Calculated properties

Within PBE+D3(BJ), HfPtSe3Te in P3m1 is found to have a unit cell volume of 141.9 Å³ and a number of formula units Z of 1.
rhombohedral Y2O3 in R-3c was studied in GGA-PBEsol, where its unit cell volume (hexagonal axes) equals 428.2 Å³ and its number of atoms in the cell equals 30.